CSi4 (C2/m) by PET-OMat-S (machine-learned potential) -> unit cell volume 288.7 Å³, number of formula units Z 4
CuIn2Se3Cl (Cm) by HSE06+D3 -> unit cell volume 363.7 Å³, number of formula units Z 2, volume per atom 25.98 Å³